Calculated properties

According to r2SCAN+rVV10 with HSE06 band edges, lanthanum incorporated on the germanium sublattice in Ge4Se3S (space group P-1) (2i site at (0.24, 0.87, 0.38)) (remark: further charges may be stable) has a transition level above valence band (+1/0) of 1.44 eV and a transition level below conduction band (+1/0) of 0.01 eV.
At the r2SCAN+rVV10 with HSE06 band edges level, an indium vacancy in MgIn2SnAs4 (space group I-42m) (remark: further charges may be stable) shows a transition level above valence band (+1/0) of 0.82 eV, a transition level below conduction band (+1/0) of 0.10 eV, a transition level above valence band (0/-3) of 0.82 eV and a transition level below conduction band (0/-3) of 0.09 eV.